[r2SCAN+DMFT at 600 K with a fixed double counting] eta-CFe6W6, double counting: fixed, bands: r2scan, kelvin: 600: resistivity change with the assumed scattering rate scaled by 0.1 = 43 %, paramagnetic DMFT electronic thermal conductivity at 600 K = 18.9 W/(m·K)
[r2SCAN+DMFT at 600 K with a fixed double counting] FeMnSi4 (space group #123): resistivity change with the assumed scattering rate scaled by 0.1 = 69 %
[r2SCAN+DMFT at 600 K with a fixed double counting] Co3Fe3Rh2 (space group #123), double counting: fixed, bands: r2scan, kelvin: 600: resistivity change with the assumed scattering rate scaled by 0.1 = 9 %, paramagnetic-state power factor at 600 K from dynamical mean-field theory = 0.0 μW/(cm K²), electronic contribution to the thermal conductivity at 600 K (DMFT) = 21.0 W/(m·K)